Computed values

formula & symmetry & case & method & remark & result \\
\hline
Fe$_{2}$CoMn$_{3}$ & No. 10 & - & PBEsol+DMFT & not the ground state & largest lasting moment of a d shell in the paramagnet 0.865 μB; largest instantaneous moment of a d shell 2.204 μB; mass enhancement of the quasiparticles 1.848 \\
NbRu2Al & Fm-3m & Fe substituting for Al, 1 in 8 & PBEsol+DMFT & - & largest lasting moment of a d shell in the paramagnet 3.001 μB; largest instantaneous moment of a d shell 3.136 μB \\
Rb$_{3}$NbSeTe$_{3}$ & No. 160 & - & PBEsol+DMFT & - & largest lasting moment of a d shell in the paramagnet 0.075 μB; largest instantaneous moment of a d shell 1.695 μB \\
AlB2-type TiB$_{2}$ & - & - & PBEsol+DMFT & - & largest lasting moment of a d shell in the paramagnet 0.000 μB; largest instantaneous moment of a d shell 1.552 μB; mass enhancement of the quasiparticles 1.084 \\
Pb$_{2}$FeTaO$_{6}$ & No. 123 & - & PBEsol+DMFT & not the ground state & largest lasting moment of a d shell in the paramagnet 4.656 μB; largest instantaneous moment of a d shell 4.687 μB \\
NbFe2Si & Fm-3m & - & PBEsol+DMFT & - & largest lasting moment of a d shell in the paramagnet 0.607 μB; largest instantaneous moment of a d shell 1.742 μB; mass enhancement of the quasiparticles 1.980 \\
TiS & No. 187 & - & PBEsol+DMFT & - & largest lasting moment of a d shell in the paramagnet 0.046 μB; largest instantaneous moment of a d shell 1.580 μB; mass enhancement of the quasiparticles 1.193 \\
Fe$_{3}$Ni$_{5}$ & No. 166 & (0001) biaxial strain, ε = -0.8% & PBEsol+DMFT & - & largest lasting moment of a d shell in the paramagnet 1.829 μB; largest instantaneous moment of a d shell 2.381 μB \\
NbMoCN & No. 187 & SL with (m, n) = (4, 4) & PBEsol+DMFT & - & largest lasting moment of a d shell in the paramagnet 0.201 μB; largest instantaneous moment of a d shell 1.739 μB; mass enhancement of the quasiparticles 1.149 \\
Ni$_{7}$Hg & No. 225 & - & PBEsol+DMFT & - & largest lasting moment of a d shell in the paramagnet 0.322 μB; largest instantaneous moment of a d shell 1.033 μB; mass enhancement of the quasiparticles 2.428 \\
Ba$_{4}$Cu$_{3}$O$_{6}$Se & No. 229 & neutral Cu-site vacancy ($\mathrm{V_{Cu}}$), 28-atom host supercell & PBEsol+DMFT & - & largest lasting moment of a d shell in the paramagnet 0.037 μB; largest instantaneous moment of a d shell 0.863 μB \\
Cr3Si-type Mo$_{3}$Pt & - & - & PBEsol+DMFT & - & largest lasting moment of a d shell in the paramagnet 0.134 μB; largest instantaneous moment of a d shell 1.779 μB; mass enhancement of the quasiparticles 1.121 \\
Ti$_{4}$Si$_{3}$O & No. 65 & - & PBEsol+DMFT & - & largest lasting moment of a d shell in the paramagnet 0.186 μB; largest instantaneous moment of a d shell 1.595 μB; mass enhancement of the quasiparticles 1.219 \\
MgPd$_{5}$Cu$_{2}$ & No. 139 & - & PBEsol+DMFT & - & largest lasting moment of a d shell in the paramagnet 0.033 μB; largest instantaneous moment of a d shell 0.538 μB; mass enhancement of the quasiparticles 1.029 \\
Fe$_{3}$Pt$_{12}$Al & No. 123 & (001) biaxial strain, ε = +2.25% & PBEsol+DMFT & - & largest lasting moment of a d shell in the paramagnet 2.898 μB; largest instantaneous moment of a d shell 3.035 μB \\
TiSnPt$_{3}$Se$_{10}$ & No. 156 & - & PBEsol+DMFT & - & largest lasting moment of a d shell in the paramagnet 0.104 μB; largest instantaneous moment of a d shell 1.453 μB; mass enhancement of the quasiparticles 1.077 \\